Calculated properties

When F-43m BeTe(110) on Pm-3m SrTiO3(110) is calculated with r2SCAN+rVV10 with HSE06 band edges, the valence band offset ΔE_v (positive if lower in SrTiO3) is 3.30 eV and the conduction band offset ΔE_c (positive if lower in SrTiO3) is 2.35 eV.
When a rhombohedral MgTiO3 (01-12)/cubic CaF2 (110) heterostructure is calculated with r2SCAN+rVV10 with HSE06 band edges, the valence band offset ΔE_v (positive if lower in CaF2) is 2.29 eV and the conduction band offset ΔE_c (positive if lower in CaF2) is -1.94 eV.
We ran r2SCAN+rVV10 with HSE06 band edges on an orthorhombic Ca2SiO4 (100)/cubic AlAs (110) heterostructure and found that its valence band offset ΔE_v (positive if lower in AlAs) is -1.64 eV and its conduction band offset ΔE_c (positive if lower in AlAs) is 2.31 eV.
We ran r2SCAN+rVV10 with HSE06 band edges on a monoclinic SrBi2O4 (100)/tetragonal ZrO2 (001) heterostructure and found that its valence band offset ΔE_v (positive if lower in ZrO2) is 1.37 eV and its conduction band offset ΔE_c (positive if lower in ZrO2) is -0.788 eV.
When a tetragonal Pb2ZrTiO6 (100) [perovskite (110)]/cubic AlP (100) heterostructure is calculated with r2SCAN+rVV10 with HSE06 band edges, the valence band offset ΔE_v (positive if lower in AlP) is -1.56 eV.
When a cubic Ge (100)/cubic GaSb (100) heterostructure is calculated with r2SCAN+rVV10 with HSE06 band edges, the valence band offset ΔE_v (positive if lower in GaSb) is 0.300 eV and the conduction band offset ΔE_c (positive if lower in GaSb) is 0.357 eV. Experiment gives the interface of Ge with GaSb a valence band offset of 0.2 eV (Ge's edge is the higher, photoemission) and a conduction band offset of 0.2 eV (in size, (110) face, amorphous Ge on GaSb(110), staggered gaps, photoemission).
When a tetragonal PdS (101)/cubic FeSi (110) heterostructure is calculated with r2SCAN+rVV10 with HSE06 band edges, the valence band offset ΔE_v (positive if lower in FeSi) is -0.36 eV and the conduction band offset ΔE_c (positive if lower in FeSi) is -0.93 eV.
We ran r2SCAN+rVV10 with HSE06 band edges on P42/nmc ZrO2(101) on Pmn21 Cu2MgSiS4(010), fit 2 and found that its valence band offset ΔE_v (positive if lower in Cu2MgSiS4) is -2.80 eV and its conduction band offset ΔE_c (positive if lower in Cu2MgSiS4) is -0.217 eV.
We ran r2SCAN+rVV10 with HSE06 band edges on a trigonal CaCd2P2 (10-11)/tetragonal AgAlSe2 (110) heterostructure and found that its valence band offset ΔE_v (positive if lower in AgAlSe2) is 0.551 eV and its conduction band offset ΔE_c (positive if lower in AgAlSe2) is -0.143 eV.
We ran r2SCAN+rVV10 with HSE06 band edges on a trigonal SrMg2As2 (0001)/tetragonal K2HgO2 (001) heterostructure and found that its valence band offset ΔE_v (positive if lower in K2HgO2) is 2.84 eV and its conduction band offset ΔE_c (positive if lower in K2HgO2) is 1.41 eV.
We ran r2SCAN+rVV10 on a tetragonal Si3Ge (112) [diamond structure (110)]/tetragonal InGaP2 (100) [zincblende (110)] heterostructure, lattice match 2 (remark: not checked against measurements) and found that its valence band offset ΔE_v (positive if lower in InGaP2) is 0.32 eV and its conduction band offset ΔE_c (positive if lower in InGaP2) is -0.61 eV.
When a cubic PbS (100)/cubic Si (100) heterostructure is calculated with r2SCAN+rVV10 with HSE06 band edges, the valence band offset ΔE_v (positive if lower in Si) is 0.18 eV.